Fr4RhO5 (I4) / DFT-r2SCAN / hull distance 14 meV/atom / density ρ 7.29 g cm⁻³ / formation energy with SOC -1.141 eV per atom
KUS3 (Pm-3m) / r²SCAN+rVV10 / hull distance 13 meV/atom / atomisation energy per atom 4.83 eV per atom / density ρ 4.49 g cm⁻³
C10H10Br2Cl6N2Sn (P2_1/c) / r²SCAN+rVV10 / hull distance 195 meV/atom / atomisation energy per atom 4.35 eV per atom / density ρ 2.31 g cm⁻³ / formation energy with SOC -0.336 eV per atom
Rb2K3S3 (I4/m) / r²SCAN+rVV10 / hull distance 1 meV/atom / atomisation energy per atom 2.94 eV per atom / density ρ 2.74 g cm⁻³
Yb2YTaO7 (Cmcm) / DFT-r2SCAN / hull distance 0.0 meV/atom / atomisation energy per atom 6.80 eV per atom / density ρ 8.58 g cm⁻³ / formation energy with SOC -3.544 eV per atom
Ca2MnWO6 (P21/c) / r²SCAN+U / hull distance 0.0 meV/atom / density ρ 5.72 g cm⁻³
SrCrO4 (P21/c) / DFT-r2SCAN / hull distance 0.0 meV/atom / atomisation energy per atom 5.33 eV per atom / density ρ 3.94 g cm⁻³; vs measured: density 3.9 g/cm³
CuScSe2 (Pnma) / DFT-r2SCAN / hull distance 10 meV/atom / atomisation energy per atom 4.53 eV per atom / density ρ 5.32 g cm⁻³; vs measured: CuScSe2 (trigonal, P-3): density 5.39 g/cm³ (X-ray)
LiZnPSe4 (I-4) / r²SCAN+rVV10 / hull distance 23 meV/atom / atomisation energy per atom 3.12 eV per atom / density ρ 4.09 g cm⁻³
ZnSbO2Br (P2_1/m) / r²SCAN+rVV10 / hull distance 32 meV/atom / atomisation energy per atom 3.68 eV per atom / density ρ 5.33 g cm⁻³ / formation energy with SOC -1.344 eV per atom
RbUOBr4 (C2/m) / r²SCAN+rVV10 / hull distance 0.0 meV/atom / atomisation energy per atom 4.31 eV per atom / density ρ 5.11 g cm⁻³ / formation energy with SOC -2.099 eV per atom
Rb2MnSiSe4 (Fddd) / r²SCAN+rVV10 / hull distance 38 meV/atom / atomisation energy per atom 3.66 eV per atom / density ρ 3.80 g cm⁻³
Ba4AlSbO8 (Cmmm) / DFT-r2SCAN / hull distance 0.0 meV/atom / atomisation energy per atom 5.42 eV per atom / density ρ 6.38 g cm⁻³ / formation energy with SOC -2.778 eV per atom
CsGdBeS3 (Cmcm) / r²SCAN+rVV10 / hull distance 41 meV/atom / atomisation energy per atom 4.83 eV per atom / density ρ 4.19 g cm⁻³
ordered K1.5Na0.5BeF4 (P-3m1) / DFT-r2SCAN / hull distance 0.0 meV/atom / atomisation energy per atom 4.61 eV per atom / density ρ 2.68 g cm⁻³
Fe2SiO4 (R-3) / r²SCAN+U / hull distance 16 meV/atom / density ρ 4.82 g cm⁻³; vs measured: Fe2SiO4 (fayalite, Pnma): density 4.34 g/cm³
Rb2WCl2F4 (C2/m) / r²SCAN+U / hull distance 0.0 meV/atom / density ρ 4.25 g cm⁻³
CsRbPdS2 (Imm2) / r²SCAN+rVV10 / hull distance 10 meV/atom / atomisation energy per atom 3.51 eV per atom / density ρ 4.72 g cm⁻³
Cs2Li3GaSe4 (Ibam) / r²SCAN+rVV10 / hull distance 0.0 meV/atom / atomisation energy per atom 3.42 eV per atom / density ρ 4.28 g cm⁻³
La2MoO6 (C2/c) / DFT-r2SCAN / hull distance 0.0 meV/atom / atomisation energy per atom 6.57 eV per atom / density ρ 5.87 g cm⁻³
NaLi2VBr6 (R3) / r²SCAN+U+rVV10 / hull distance 32 meV/atom / density ρ 3.85 g cm⁻³
SrLaAgTe3 (Pnma) / r²SCAN+rVV10 / hull distance 35 meV/atom / atomisation energy per atom 4.27 eV per atom / density ρ 6.27 g cm⁻³ / formation energy with SOC -1.459 eV per atom
BaFePuO6 (P-31c) / r²SCAN+U / hull distance 109 meV/atom / density ρ 6.16 g cm⁻³
InB3O6 (Ibam) / DFT-r2SCAN / hull distance 91 meV/atom / atomisation energy per atom 6.13 eV per atom / density ρ 4.37 g cm⁻³
Ba2FeCl6 (P2_1/c) / r²SCAN+U+rVV10 / hull distance 0.0 meV/atom / density ρ 3.68 g cm⁻³
C6H10Cl2N2 (P-1) / r²SCAN+rVV10 / hull distance 167 meV/atom / atomisation energy per atom 4.38 eV per atom / density ρ 1.53 g cm⁻³
Cs2Cu3PdF12 (R-3m) / DFT-r2SCAN / hull distance 0.0 meV/atom / atomisation energy per atom 3.64 eV per atom / density ρ 4.62 g cm⁻³
LiAg2IrF8 (P2/m) / r²SCAN+rVV10 / hull distance 53 meV/atom / atomisation energy per atom 3.64 eV per atom / density ρ 5.72 g cm⁻³ / formation energy with SOC -1.770 eV per atom
AgZnAsO4 (I-4) / DFT-r2SCAN / hull distance 19 meV/atom / atomisation energy per atom 3.87 eV per atom / density ρ 5.08 g cm⁻³
Tl2PtBrCl3 (Amm2) / r²SCAN+rVV10 / hull distance 44 meV/atom / atomisation energy per atom 3.22 eV per atom / density ρ 6.18 g cm⁻³ / formation energy with SOC -0.837 eV per atom
SrMnSi2O6 (C2/c) / r²SCAN+U / hull distance 0.0 meV/atom / density ρ 4.04 g cm⁻³
AgPb2PuO6 (R3) / DFT-r2SCAN / hull distance 83 meV/atom / atomisation energy per atom 4.47 eV per atom / density ρ 9.31 g cm⁻³ / formation energy with SOC -1.586 eV per atom